Computed values

Sc2GeO5 in C2/c by hybrid DFT (HSE06) -> magnetic moment 0.00 μB per formula unit
Hf2CuAl3 in R-3m by DFT (r2SCAN) (remark: the magnetic order is undecided) -> magnetic moment 0.61 μB per formula unit
PbTh(BO3)2 in R-3 by DFT (r2SCAN) -> magnetic moment 0.00 μB per formula unit
Ru2Si3 in I4/mmm by PBEsol+SOC (remark: another spin order may be lower) -> magnetic moment 0.67 μB per formula unit
V3Tc4Mn in Im-3m by r²SCAN+rVV10 -> magnetic moment 2.38 μB per formula unit
Co6InN3 in P4mm by DFT (r2SCAN) (remark: the magnetic order is undecided) -> magnetic moment 10.55 μB per formula unit
CaCoAs in Pnma by DFT (r2SCAN) -> magnetic moment 1.99 μB per formula unit
YMnFeGe2 in I-4m2 by hybrid DFT (HSE06) (remark: other calculations of this phase find no net moment) -> magnetic moment 6.69 μB per formula unit
Ca7Sn16WO32 in P1 by DFT (r2SCAN) -> magnetic moment 0.00 μB per formula unit
LiZnGe in P-6m2 by DFT (r2SCAN) -> magnetic moment 0.00 μB per formula unit
TaTe4 in P4/mcc by optB86b-vdW -> magnetic moment 0.00 μB per formula unit
NaLiY2O4 in C2 by DFT (r2SCAN) -> magnetic moment 0.00 μB per formula unit
Mn4FePtCo4 in P4mm by DFT (PBEsol) (remark: doubtful: a reported test of magnetic order or of stability may not show what is said of it; another spin order may be lower) -> magnetic moment 18.59 μB per formula unit
MgHfMn2 in P1 by DFT (r2SCAN) (remark: the magnetic order is undecided) -> magnetic moment 0.13 μB per formula unit
Ni3CrO4(SeO4)2 in P-1 by r²SCAN+rVV10 -> magnetic moment 0.00 μB per formula unit
Sc8N7 in P-3m1 by DFT (r2SCAN) (remark: the magnetic order is undecided) -> magnetic moment 0.63 μB per formula unit
Ba5Sr2Ag in Pbam by DFT (r2SCAN) -> magnetic moment 0.00 μB per formula unit
SmMg2Si2 in P4/mmm by DFT (r2SCAN) (remark: 4f moments left out) -> magnetic moment 0.00 μB per formula unit
U3Pt4 in R-3 by DFT (r2SCAN) -> magnetic moment 7.82 μB per formula unit
LaThSc2Bi2Sb2 in R-3m by DFT (r2SCAN) -> magnetic moment 0.00 μB per formula unit
MgIrGe in Pnma by DFT (PBEsol) -> magnetic moment 0.00 μB per formula unit
CeIrSn3 in I4mm by HISS (remark: another spin order may be lower) -> magnetic moment 1.00 μB per formula unit
YFe2Al2C in P4/mmm by DFT (PBEsol) -> magnetic moment 0.00 μB per formula unit
CdSe2 in Pnnm by r²SCAN+rVV10 -> magnetic moment 0.00 μB per formula unit